Computed values

Crystal & Symmetry & Case & Theory & Remark & Result \\
\hline
Y$_8$AsTe$_4$S$_3$ & R-3m, rhombohedral & - & r2SCAN+rVV10 & - & electrons per atom (filled shells, Y 4d) 2.2; electrons per atom (filled shells, As 4s) 1.4; band centre from the Fermi level (filled shells, As 4s) -11.62 eV; electrons per atom (filled shells, As 4p) 3.9; band centre from the Fermi level (filled shells, As 4p) -3.54 eV; electrons per atom (filled shells, Te 5s) 1.6 \\
α-TeO2 & P41212 & Te 3d core level, reference: NiTe2, in space group 164 & r2SCAN meta-GGA & - & binding energy from the valence band top 574.86 eV; binding energy shift 2.24 eV; initial state part of the shift 0.32 eV; screening part of the shift 1.91 eV \\
Pr$_2$Be$_2$GeO$_7$ & P-42$_1$m, tetragonal & - & r2SCAN meta-GGA & - & strongest infrared line 537 cm-1; strongest infrared line's intensity 1510 km/mol; total infrared intensity 9291 km/mol; highest polar longitudinal frequency 1005 cm-1 \\
Na$_2$HgTe$_2$ & I4/mmm, tetragonal & - & DFT (PBEsol) & - & volume 35.9 Å³/atom \\
Ca$_2$AgTaO$_6$ & P2$_1$/m, monoclinic & - & r2SCAN meta-GGA & - & formation energy -2.50 eV/atom \\
TaNb$_2$MoC$_4$ & P1, triclinic & P1 order & r2SCAN+SOC & doubtful: it includes the strain energy of another functional's geometry & energy relative to the C2/m order -7.971 meV/atom \\
RbMnGaF$_6$ & P312, trigonal & - & r2SCAN+U & - & elastic constant (C11) 75.6 GPa; elastic constant (C12) 45.1 GPa; elastic constant (C13) 21.7 GPa; elastic constant (C33) 36.6 GPa; elastic constant (C44) 14.2 GPa; elastic constant (C15) -5.7 GPa \\
Zr$_2$Co & I4/mcm, tetragonal & - & r2SCAN0 & - & net magnetic moment 0.00 μB/atom \\